Q: What does r²SCAN with HSE06 band edges give for an interstitial H atom (H_{i}) in GaCdCuS3 in #8?
A: The ε(−/+) − Ev is 1.05 eV and the Ec − ε(−/+) is 0.36 eV.

Q: What does r²SCAN with HSE06 band edges give for N on O's site in LiNbO2 in R3m (site 3a at 0 0 0.59)?
A: The ε(−/0) − Ev is 0.05 eV and the Ec − ε(−/0) is 2.40 eV.

Q: What does PBE0 give for the Ga-C pair (Ga_{Al}–C_{Al}) in sapphire (alumina) (remark: C_Al–Ga_Al(-1) has rearranged away from the named sites)?
A: The ε(−/+) − Ev is 5.16 eV.

Q: What does DFT-HSE06 give for interstitial Al in GaAl2As3 in Cc (remark: further charges may be stable)?
A: The ε(0/+) − Ev is 2.04 eV and the Ec − ε(0/+) is 0.04 eV.

Task: estimate the DFT-HSE06 result for S replacing O (S_{O}) in post-aragonite barium carbonate (crystallographic site 4e, x/a = 0.25, y/b = 0.55, z/c = 0.63).
Answer: ε(0/+) − Ev 0.66 eV and Ec − ε(0/+) 5.81 eV

Q: What does r²SCAN with HSE06 band edges give for a Ga-on-N antisite (Ga_{N}) in Ga7ScN8 in #8 (Wyckoff site 2a, x = 0.69, y = 0, z = 0.0) (remark: further charges may be stable)?
A: The ε(2−/−) − Ev is 3.15 eV and the Ec − ε(2−/−) is 0.23 eV.

Q: What does r²SCAN with HSE06 band edges give for N replacing O (N_{O}) in Ti3Y4GeO14 in #166 (Wyckoff site 18h, x = 0.14, y = 0.86, z = 0.69)?
A: The ε(2+/3+) − Ev is 1.61 eV and the Ec − ε(2+/3+) is 2.88 eV.

Q: What does DD-RSH-CAM give for Nb replacing Zr (Nb_{Zr}) in cubic perovskite barium zirconate?
A: The ε(0/+) − Ev is 4.45 eV, the Ec − ε(0/+) is 1.37 eV, the ε(−/0) − Ev is 4.99 eV, the Ec − ε(−/0) is 0.83 eV, the ε(2−/−) − Ev is 5.54 eV and the Ec − ε(2−/−) is 0.28 eV.

Task: estimate the r²SCAN with HSE06 band edges result for a Lu self-interstitial (Lu_{i}) in WLu6O12 in #148.
Answer: ε(2+/3+) − Ev 2.86 eV and Ec − ε(2+/3+) 1.46 eV

Q: What does DD-RSH-CAM give for the Cl vacancy (V_{Cl}) in Al3DyCl12 in #151 (6c position, (x, y, z) = (0.01, 0.18, 0.51)) (remark: further charges may be stable; 4f levels left out)?
A: The ε(−/+) − Ev is 5.29 eV and the Ec − ε(−/+) is 2.91 eV.

Q: What does DFT-HSE06 give for the Si-Nb pair (Si_{Hf}–Nb_{Hf}) in monoclinic hafnium oxide?
A: The ε(+/2+) − Ev is 0.47 eV, the Ec − ε(+/2+) is 5.22 eV, the ε(0/+) − Ev is 4.06 eV, the Ec − ε(0/+) is 1.62 eV, the ε(−/0) − Ev is 4.40 eV and the Ec − ε(−/0) is 1.29 eV.

Task: estimate the r²SCAN with HSE06 band edges result for Li on Mg's site in beta-Mg2P2O7 in C2/m (remark: further charges may be stable).
Answer: ε(−/0) − Ev 1.83 eV and Ec − ε(−/0) 5.66 eV

Q: What does DFT-HSE06 give for an interstitial H atom (H_{i}) in HfTiO4 (hafnium titanate) in #13?
A: The ε(0/+) − Ev is 3.97 eV, the Ec − ε(0/+) is 0.86 eV, the ε(−/0) − Ev is 4.22 eV and the Ec − ε(−/0) is 0.61 eV.

Q: What does DD-RSH-CAM give for O replacing N (O_{N}) in LiN3 (lithium azide) in #12 (lattice site 4i, frac. coords [0.38, 0, 0.26])?
A: The ε(3−/2−) − Ev is 6.99 eV and the Ec − ε(3−/2−) is 0.04 eV.

Task: estimate the DD-RSH-CAM result for interstitial Si in Zn2SiO4-III in Pnma (remark: further charges may be stable).
Answer: ε(0/2+) − Ev 5.49 eV and Ec − ε(0/2+) 1.57 eV

Task: estimate the DD-RSH-CAM result for interstitial Ti in 4H-SiC in P63mc.
Answer: ε(0/+) − Ev 3.05 eV and Ec − ε(0/+) 0.31 eV